DFT results

TaNi7 (P-6m2) was studied in GGA-PBEsol, where its mean atomic volume equals 11.2 Å^3/atom.
Mg2 S1 Te1 (No. 160) was studied in r²SCAN+rVV10 and r²SCAN, where its maximum thickness-shear electromechanical coupling coefficient k² equals 2.8 %, its maximum effective transverse piezoelectric coefficient e31,f equals 0.22 C/m² and its maximum energy harvesting figure of merit equals 0.79 GPa.